DFT results

| formula | symmetry | system | expt. | functional | remark | result |
|---|---|---|---|---|---|---|
| rhombohedral MnCs4Sb2Br12 | R-3m | - | - | r²SCAN+U+rVV10 shifted to the HSE06 gap | - | theoretical excess of the optical onset over the energy gap 0.41 eV; optical absorption edge at 10 μm⁻¹ (direct transitions only) 3.34 eV; α at 589 nm (direct transitions only) 0.00 per μm; ideal solar cell efficiency for a 0.5 μm thick absorber with direct absorption only 3.9 % |
| tetragonal Au2Pt7Cu5W2 | I-42m | - | - | EAM (force field) | - | lowest zone-centre optic mode frequency (negative when imaginary) 59.07 cm-1 |
| orthorhombic ordered Hg0.75Cd0.25S | Pmn2_1 | H(i) center, at the chemical potential limit most favorable to the defect | - | r²SCAN+rVV10 with HSE06 band edges | - | defect formation energy E^f for a mid-gap Fermi level 0.54 eV |
| monoclinic Ag2P2O7 | C2/m | Vac(O)^{0} center (site 3 of 3), 33-atom cell, chemical potentials of the pure elements | - | hybrid DFT (HSE06) | doubtful: it includes the strain energy of another functional's geometry | defect formation enthalpy ΔHf 1.90 eV |
| hexagonal-diamond Ge | - | (11-20) in-plane biaxial strain of +1.2% | - | DFT (r2SCAN) | - | E_strained − E_unstrained 3.477 meV per atom; mean in-plane stress (negative in compression) 1.925 GPa |
| tetragonal RhNi2MgC | P4/mmm | - | - | DFT (r2SCAN) | - | d(log moment)/d(log volume) 7.66; K 194 GPa |
| C5FeO5 | C2/c | - | - | TASK | doubtful | effective mass of electrons 4.83 m_0 |
| orthorhombic SnSc2N | Immm | - | - | DFT-PBEsol | - | E_form -0.77 eV atom⁻¹ |
| tetragonal Ir3RhCa2Sb4 | P-4m2 | - | - | DFT (r2SCAN) | - | calcium electric field gradient (Vzz) 0.70 ×10²¹ V/m²; (Vxx − Vyy)/Vzz at the Ca site 0.38; Ca quadrupolar coupling constant CQ (absolute value) 0.689 MHz; maximum calcium nuclear quadrupole resonance (NQR) frequency 0.146 MHz; (Vxx − Vyy)/Vzz at the Rh site 0.00 |
| orthorhombic Ru2WNbTa2 | Cmmm | - | - | optB86b-vdW | - | D(E) averaged from about 0.2 eV below to about 0.2 eV above EF 0.740 states/eV per atom |
| orthorhombic ZnLa6Ge2 | Immm | - | - | DFT (r2SCAN) | - | plasma energy ħω_p 1.37 eV; rms electron group velocity at EF 1.66 ×10⁵ m/s; ρ0 × λ 48.6 ×10⁻¹⁶ Ω m²; minimum plasma frequency 1.18 eV; largest principal value of ωp 1.53 eV; ρλ product along the best axis 37.8 ×10⁻¹⁶ Ω m² |
| CsRb5Bi2 | P3m1 | - | - | r²SCAN+rVV10 | - | convex hull distance ΔE_hull 19 meV per atom; atomization energy per atom 1.74 eV atom⁻¹; crystal density 3.96 g cm⁻³; SOC-corrected formation energy -0.481 eV atom⁻¹ |
| cubic ordered Zr0.5Ti0.5Mn2 | F-43m | - | - | mBEEF | doubtful | E_form 0.03 eV atom⁻¹ |
| monoclinic BiCsP2S6 | P2_1 | - | - | r²SCAN+rVV10 | - | Bi quadrupolar coupling constant CQ (absolute value) 129 MHz; maximum bismuth nuclear quadrupole resonance (NQR) frequency 20.6 MHz |
| triclinic GaAg2BO4 | P-1 | - | - | DFT (r2SCAN) | - | cell volume per atom 12.3 Å^3/atom |
| orthorhombic B | Pnnm | Al(B) center, 4g (0.33, 0.98, 0), in the defect's most favourable growth limit | - | r²SCAN with HSE06 band edges | - | defect formation energy E^f for a mid-gap Fermi level 2.19 eV |
| monoclinic C7H5MnNO5 | P2_1/c | - | - | r²SCAN+rVV10 shifted to the HSE06 gap | - | n(589 nm) at 3° from the a axis 1.63; n(589 nm) nearly ⊥ ab 1.87; RI at 589 nm (along b) 1.89 |
| monoclinic Mn4SiO7TeCl2 | P2_1/m | - | - | r²SCAN+U+rVV10 | - | silicon electric field gradient (Vzz) -0.70 ×10²¹ V/m²; (Vxx − Vyy)/Vzz at the Si site 0.75; tellurium electric field gradient (Vzz) -44.9 ×10²¹ V/m²; (Vxx − Vyy)/Vzz at the Te site 0.04 |
| tetragonal Ni2CoFe | P4/mmm | - | - | HSE12s | - | D(E) averaged from about 0.4 eV below to about 0.4 eV above EF 0.365 states/eV per atom; spin polarization P close to the Fermi level -46.78 %; max. atomic spin moment ms 3.472 Bohr magnetons |
| Na2ZnMnCl6 | R3 | - | - | PET-OMat-S (machine-learned potential) | without LO-TO splitting | maximum zone-center phonon frequency (no LO-TO splitting) 261 cm-1 |
| tetragonal ZnPd4Sr2As3 | P-4m2 | - | - | DFT (r2SCAN) | - | electronic density of states at the Fermi level N(EF) 0.47 per eV per atom |
| monoclinic Au5Cu2La4 | P2/m | - | - | DFT (r2SCAN) | metallic, and in good metals electrons carry most of the heat | K/μ 4.71; longitudinal acoustic velocity 3.04 km s⁻¹; vt 1.24 km s⁻¹; average sound velocity 1.40 km s⁻¹; Debye temperature θD 144 K; minimum lattice contribution to the thermal conductivity 0.37 W m⁻¹ K⁻¹ |
| TaB | Cmcm | - | - | r²SCAN with spin–orbit coupling | The undoped crystal's own electrons and holes change the coefficient by 10 μV/K or more up to 10²¹ per cm³ at 300 K, up to 10²¹ at 600 K and up to 10²¹ at 900 K, and the second set's often at heavier doping and lower temperature too. Those values, of which some even have their sign reversed, hang on the overlap, and on giving electrons and holes the same relaxation time. r2SCAN can close a real gap. HSE06 gives these bands no gap | Seebeck coefficient along c at zero doping and T = 300 K -11 μV/K; Seebeck coefficient along c at zero doping and T = 600 K -21 μV/K; Seebeck coefficient along c at zero doping and T = 900 K -28 μV/K |
| SrCa2MoN4 | Pmn21 | at 4 GPa | - | hybrid DFT (HSE06) | - | theoretical electronic band gap 3.67 eV |
| orthorhombic RhNa3H6 | Pnma | free carriers (electrons) | - | HSE06 with spin–orbit coupling | - | thermopower at 600 K for a doping level of 1e+18 cm⁻³ -594 μV/K; thermopower at 600 K for a doping level of 1e+19 cm⁻³ -397 μV/K; thermopower at 600 K for a doping level of 1e+20 cm⁻³ -208 μV/K; thermopower at 600 K for a doping level of 1e+21 cm⁻³ -67 μV/K |
| triclinic V4Ga3Cs3O16 | P-1 | - | - | DFT (r2SCAN) | - | electron DOS effective mass 9.5 m_0; effective density of states in the conduction band at 300 K 7.3e+20 cm⁻³; energy separation to the next conduction band 0.00 eV; effective mass of holes 17 m_0; hole density-of-states effective mass 14 m_0; 300 K effective density of valence-band states NV 1.3e+21 cm⁻³ |
| cubic CoSb3 | Im-3 | - | band gap = 0.23 eV (skutterudite) | OFR2 | - | theoretical minimum direct energy gap 0.37 eV |
| tetragonal Ca2SrF6 | I4/mmm | - | - | DFT (r2SCAN) | - | strongest IR peak position 240 cm-1; intensity of the strongest IR band 1469 km/mol; sum of IR intensities 2288 km/mol; maximum polar-mode LO frequency ωLO 449 cm-1 |
| hexagonal Nb4SiC3 | P6_3/mmc | - | - | DFT (r2SCAN) | - | cell volume per atom 12.6 Å^3/atom |
| trigonal Y2PI2 | P-3m1 | - | - | r²SCAN+rVV10 | - | shortest Y–P distance 2.79 Å; shortest Y–I distance 3.12 Å |
| La6In5Sb | Immm | - | - | DFT (r2SCAN) | - | electronic density of states N(EF) with SO coupling 0.72 per eV per atom |
| cubic AlZnLaCa | F-43m | - | - | DFT (r2SCAN) | - | E_form -0.33 eV atom⁻¹ |